{"formula": "Se1 Sn2 Te1", "sg": "R-3m", "xc": "optB88-vdW", "conventional cell volume (hexagonal axes, 24 atoms) [Å³]": 754.9}
{"formula": "Ru2CoAgAl6", "sg": "Amm2", "xc": "HSE", "conventional cell volume [Å³]": 273.7, "number of atoms in the cell": 20}
{"formula": "Ba2 Br5 Rb1", "sg": "I4/mcm", "xc": "r²SCAN+rVV10", "conventional cell volume (32 atoms) [Å³]": 1121, "volume per atom [Å³]": 35.03}
{"formula": "Na1 Sb1", "sg": "P2_1/c", "xc": "LDA", "conventional cell volume (Z = 8) [Å³]": 442.2, "volume per atom [Å³]": 27.64}
{"formula": "Mg3AuN", "sg": "Pm-3m", "xc": "rev-vdW-DF2", "conventional cell volume [Å³]": 78.45, "number of formula units Z": 1, "volume per atom [Å³]": 15.69}
{"formula": "Al4 C5 Ti2", "sg": "R-3m", "xc": "r²SCAN", "conventional cell volume (hexagonal axes, Z = 3) [Å³]": 360.7, "volume per atom [Å³]": 10.93}
{"formula": "Bi1 Ga1 O2 Te1", "sg": "I4mm", "xc": "LDA", "conventional cell volume (10 atoms) [Å³]": 167.5}
{"formula": "Pd4 Si3 Sn2", "sg": "Amm2", "xc": "r²SCAN", "conventional cell volume (18 atoms) [Å³]": 353.3}
{"formula": "Si2CO2", "sg": "P21", "xc": "r²SCAN+rVV10", "conventional cell volume (10 atoms) [Å³]": 123.0}
{"formula": "Dy1 P2 Ru2", "sg": "I4/mmm", "xc": "r²SCAN", "conventional cell volume (10 atoms) [Å³]": 154.6}
{"formula": "Br2 Hf1 I1", "sg": "Amm2", "xc": "HSEsol", "conventional cell volume (Z = 4) [Å³]": 572.0}
{"formula": "Ba2 N1 Na1 O4 W1", "sg": "P4mm", "xc": "r²SCAN", "conventional cell volume (9 atoms) [Å³]": 141.1}
{"formula": "Co1 Pd1 S2", "sg": "P-6m2", "xc": "GGA-PBEsol", "conventional cell volume (Z = 1) [Å³]": 59.21, "volume per atom [Å³]": 14.80}
{"formula": "Al3W2Mo", "sg": "P2/m", "xc": "r²SCAN+SOC", "conventional cell volume (6 atoms) [Å³]": 92.53}
{"formula": "Am1 H4 Mg1", "sg": "Cmc2_1", "xc": "r²SCAN", "conventional cell volume [Å³]": 271.2, "number of atoms in the cell": 24}
{"formula": "Rb2KBr3", "sg": "P-3m1", "xc": "HSE", "conventional cell volume (Z = 1) [Å³]": 243.6}
{"formula": "Ag1 Au1", "sg": "Pm-3m", "xc": "EAM (force field)", "conventional cell volume [Å³]": 34.32, "number of formula units Z": 1, "volume per atom [Å³]": 17.16}
{"formula": "Ag1 Mg2", "sg": "P6_3/mmc", "xc": "GGA-PBEsol", "conventional cell volume (12 atoms) [Å³]": 240.6, "volume per atom [Å³]": 20.05}
{"formula": "Cl1 F1 K1", "sg": "I4/mmm", "xc": "BLYP", "conventional cell volume [Å³]": 289.4, "number of atoms in the cell": 12}
{"formula": "RaCdTl", "sg": "P63/mmc", "xc": "r²SCAN", "conventional cell volume [Å³]": 434.5, "number of atoms in the cell": 12, "volume per atom [Å³]": 36.21}
{"formula": "NiPd3Ge2Si2", "sg": "Pm", "xc": "GGA-PBEsol", "conventional cell volume (8 atoms) [Å³]": 116.5}
{"formula": "Bi1 Sn2 Ti8", "sg": "C2/m", "xc": "r²SCAN", "conventional cell volume [Å³]": 410.7, "number of atoms in the cell": 22, "volume per atom [Å³]": 18.67}
{"formula": "Cd1 Hf3 N4", "sg": "Pm-3m", "xc": "mBEEF", "conventional cell volume (8 atoms) [Å³]": 93.91, "volume per atom [Å³]": 11.74}
{"formula": "B3 Ga2 N5", "sg": "Cm", "xc": "GGA-PBEsol", "conventional cell volume [Å³]": 156.0, "number of formula units Z": 2}
{"formula": "tetra-auricupride (AuCu)", "xc": "PET-OMat-S (machine-learned potential)", "conventional cell volume [Å³]": 29.77, "number of atoms in the cell": 2}
{"formula": "Au1 C2 Cs1", "sg": "P4/mmm", "xc": "B3LYP+SOC", "conventional cell volume [Å³]": 127.9, "number of atoms in the cell": 4}
{"formula": "TiGeSi2O8", "sg": "Immm", "xc": "MACE-MPA-0 (machine-learned potential)", "conventional cell volume (24 atoms) [Å³]": 217.5}
{"formula": "Hg4 Se3 Te1", "sg": "P-43m", "xc": "Stillinger-Weber (force field)", "conventional cell volume (8 atoms) [Å³]": 235.8}
{"formula": "Sr5LaIn6", "sg": "Cmmm", "xc": "r²SCAN", "conventional cell volume (24 atoms) [Å³]": 791.0}
{"formula": "Cu1 Fe2 In1 Se4", "sg": "I-42m", "xc": "r²SCAN", "conventional cell volume [Å³]": 375.5, "number of formula units Z": 2}
{"formula": "CsCl-type YRh", "xc": "r²SCANh", "conventional cell volume [Å³]": 39.76, "number of formula units Z": 1, "volume per atom [Å³]": 19.88}
{"formula": "In1 Nb1 Ti2", "sg": "Fm-3m", "xc": "PET-OMat-S (machine-learned potential)", "conventional cell volume (16 atoms) [Å³]": 291.0}